NbSeCl3 in P2/c, electron carriers by HSE06 + SOC => Seebeck coefficient at 300 K (doping 1e+18 per cm³) -585 μV/K, Seebeck coefficient at 300 K (doping 1e+19 per cm³) -388 μV/K, Seebeck coefficient at 300 K (doping 1e+20 per cm³) -204 μV/K, Seebeck coefficient at 300 K (doping 1e+21 per cm³) -62 μV/K
Ti2Al2BaO8 in P-3, hole transport by HSE06 + SOC => Seebeck coefficient at 300 K (doping 1e+18 per cm³) 782 μV/K, Seebeck coefficient at 300 K (doping 1e+19 per cm³) 584 μV/K, Seebeck coefficient at 300 K (doping 1e+20 per cm³) 386 μV/K, Seebeck coefficient at 300 K (doping 1e+21 per cm³) 194 μV/K
ZnP2 in Pna2_1, hole transport by HSE06 + SOC => Seebeck coefficient at 300 K (doping 1e+18 per cm³) 558 μV/K, Seebeck coefficient at 300 K (doping 1e+19 per cm³) 363 μV/K, Seebeck coefficient at 300 K (doping 1e+20 per cm³) 192 μV/K, Seebeck coefficient at 300 K (doping 1e+21 per cm³) 88 μV/K
PtRb2Te2 in Immm, hole transport by HSE06 + SOC => Seebeck coefficient at 300 K (doping 1e+18 per cm³) 542 μV/K, Seebeck coefficient at 300 K (doping 1e+19 per cm³) 345 μV/K, Seebeck coefficient at 300 K (doping 1e+20 per cm³) 164 μV/K, Seebeck coefficient at 300 K (doping 1e+21 per cm³) 76 μV/K
InCaF5 in C2/c, hole transport by HSE06 + SOC => Seebeck coefficient at 300 K (doping 1e+18 per cm³) 724 μV/K, Seebeck coefficient at 300 K (doping 1e+19 per cm³) 526 μV/K, Seebeck coefficient at 300 K (doping 1e+20 per cm³) 329 μV/K
Sn3F8 in P2_1/c, hole transport by HSE06 + SOC => Seebeck coefficient at 300 K (doping 1e+18 per cm³) 684 μV/K, Seebeck coefficient at 300 K (doping 1e+19 per cm³) 486 μV/K, Seebeck coefficient at 300 K (doping 1e+20 per cm³) 290 μV/K, Seebeck coefficient at 300 K (doping 1e+21 per cm³) 106 μV/K
In2SiS3 in P-1, electron carriers by HSE06 + SOC => Seebeck coefficient at 300 K (doping 1e+18 per cm³) -495 μV/K, Seebeck coefficient at 300 K (doping 1e+19 per cm³) -301 μV/K, Seebeck coefficient at 300 K (doping 1e+20 per cm³) -141 μV/K, Seebeck coefficient at 300 K (doping 1e+21 per cm³) -50 μV/K
stannite CdCu2GeSe4 in I-42m, electron carriers by HSE06 + SOC => Seebeck coefficient at 300 K (doping 1e+18 per cm³) -205 μV/K, Seebeck coefficient at 300 K (doping 1e+19 per cm³) -68 μV/K, Seebeck coefficient at 300 K (doping 1e+20 per cm³) -33 μV/K